Computed values

| Crystal | Symmetry | Theory | Result |
|---|---|---|---|
| Nb2CN | No. 74 | PET-OMAD-S (machine-learned potential) | cell volume 346.4 Å³; number of atoms in the cell 32 |
| Te8S | No. 5 | r2SCAN meta-GGA | volume of the unit cell (Z = 2) 638.1 Å³ |
| Rb3NdBi2Se6 (rubidium neodymium bismuth selenide) | No. 12 | r2SCAN+rVV10 | unit cell volume 764.4 Å³; number of atoms in the cell 24; volume per atom 31.85 Å³ |
| Lu3O | P63/mcm | HSE12s+SOC | unit cell volume 177.3 Å³; number of atoms in the cell 8 |
| ordered ZnSe0.5Te0.5 | No. 115 | r2SCAN meta-GGA | unit cell volume 102.3 Å³; number of atoms in the cell 4 |
| Ni4RhCoMg2C2 | No. 139 | DFT (PBEsol) | cell volume (20 atoms) 220.8 Å³ |
| V5Ge3 (vanadium germanide) | No. 140 | OFR2 | conventional cell volume 430.4 Å³; number of formula units Z 4; volume per atom 13.45 Å³ |
| Ge5Si7 | No. 156 | DFT (PBE) | conventional cell volume (Z = 1) 260.5 Å³; volume per atom 21.71 Å³ |
| Hf4Zr2GaSb2 (hafnium zirconium gallium antimonide) | No. 38 | BEEF-vdW | unit cell volume (Z = 2) 388.4 Å³ |
| CdMnWBr7 (cadmium manganese tungsten bromide) | No. 20 | r2SCAN+U+rVV10 | unit cell volume 1171 Å³; number of atoms in the cell 40; volume per atom 29.28 Å³ |
| ordered Rb0.5Na1.5O | No. 11 | r2SCAN meta-GGA | unit cell volume (12 atoms) 187.2 Å³; volume per atom 15.60 Å³ |
| UV2O6 (uranium vanadium oxide) | No. 162 | r2SCAN meta-GGA | volume of the unit cell 103.2 Å³; number of formula units Z 1 |
| TaIr | Pmma | r2SCAN+SOC | unit cell volume (12 atoms) 190.1 Å³ |
| Au2O(TeO3)2 | Pba2 | r2SCAN+rVV10 | volume of the unit cell (22 atoms) 324.3 Å³; volume per atom 14.74 Å³ |
| LaYCdZn intermetallic | No. 99 | LAK | unit-cell volume (Z = 1) 112.2 Å³; volume per atom 28.04 Å³ |
| La4Se3S3 | No. 26 | MACE-MPA-0+D3(BJ) (machine-learned potential) | cell volume V 516.3 Å³; number of formula units Z 2 |
| NdHfAl2 intermetallic | No. 63 | r2SCAN meta-GGA | unit cell volume (16 atoms) 370.4 Å³ |
| PbCdS2 (lead cadmium sulfide) | No. 123 | MACE-MPA-0 (machine-learned potential) | unit cell volume (Z = 1) 96.24 Å³ |
| TiMo2Ir intermetallic | No. 216 | DFT (PBEsol) | unit cell volume (Z = 4) 238.3 Å³ |
| CsPd14AgBS2 | P1 | DFT (PBEsol) | cell volume V 332.7 Å³; number of formula units Z 1; volume per atom 17.51 Å³ |
| Li2AuIn intermetallic | No. 216 | r2SCAN meta-GGA | cell volume 271.8 Å³; number of atoms in the cell 16 |
| NaSbTe2 | No. 43 | r2SCAN meta-GGA | unit cell volume (Z = 8) 1045 Å³ |
| TiSi6(BH4)4F24 | R3 | r2SCAN+rVV10 | conventional cell volume (hexagonal axes, 153 atoms) 1965 Å³ |
| GdCu2Al10 intermetallic | No. 63 | PBE+U | volume of the unit cell 870.0 Å³; number of atoms in the cell 52; volume per atom 16.73 Å³ |
| Ti | P6/mmm | DFT-LDA | cell volume V 47.60 Å³; number of atoms in the cell 3 |
| Au2CSe | No. 1 | r2SCAN+rVV10 | unit-cell volume (Z = 20) 1453 Å³; volume per atom 18.16 Å³ |
| WRu intermetallic | No. 166 | DFT (PBEsol) | volume of the unit cell (hexagonal axes, Z = 3) 87.54 Å³ |
| pyrite iridium dioxide | - | r2SCAN meta-GGA | volume of the unit cell 117.8 Å³; number of formula units Z 4 |
| HfSiO4 | P-3m1 | MACE-MPA-0 (machine-learned potential) | cell volume 274.7 Å³; number of atoms in the cell 12; volume per atom 22.89 Å³ |
| Sn4BiSb2 (tin bismuth antimonide) | No. 166 | r2SCAN+rVV10 | volume of the conventional unit cell (hexagonal axes, Z = 3) 621.6 Å³ |
| LaNi2P2 | I4/mmm | r2SCAN meta-GGA | cell volume V 154.5 Å³; number of atoms in the cell 10 |
| NiIrGe2 (nickel iridium germanide) | No. 11 | DFT (PBEsol) | unit-cell volume (Z = 2) 111.6 Å³; volume per atom 13.95 Å³ |